Within PBEsol+DMFT, the (10-10) facet of La3Rh2NiSn3 (#189) (12.9 Å thick film) is found to have a γ of 13.761 mJ/(mol K²). SrMo2O5(SeO3)2 (#2) was studied in r2SCAN+rVV10, where its CV,m at 50 K equals 58 J/(mol K), its CV,m at 100 K equals 141 J/(mol K), its CV,m at 200 K equals 242 J/(mol K), its CV,m at 298 K equals 296 J/(mol K), its CV,m at 600 K equals 363 J/(mol K) and its CV,m at 1000 K equals 384 J/(mol K).